Computed values

Calculations on tetragonal K2MnF5 [P4/mmm] with r²SCAN (remark: not the ground state) yield a G_Hill of 11.19 GPa, a Young's modulus (Voigt–Reuss–Hill average) of 29.45 GPa, a C11 of 45.17 GPa, a C12 of 6.46 GPa, a C13 of 12.64 GPa and a C44 of 6.51 GPa.